orthorhombic TbRu2CP (space group Cmcm, No. 63) was studied in r²SCAN (remark: 4f moments left out), where its net magnetic moment equals 0.00 μB per formula unit.
Within vdW-DF-C09, rhombohedral LiOsF6 (space group R-3, No. 148) (remark: doubtful: it relaxed to a cell whose proportions differ from the given one's by over 8%; other calculations of this phase find no net moment) is found to have a magnetic moment of 3.00 μB/formula unit.
trigonal FeNi (space group P3m1, No. 156) was studied in SCAN (remark: another spin order may be lower), where its total magnetic moment equals 3.43 μB per formula unit.
PaFeGe (space group F-43m) was studied in r²SCAN, where its total spin moment per formula unit equals 1.00 μB.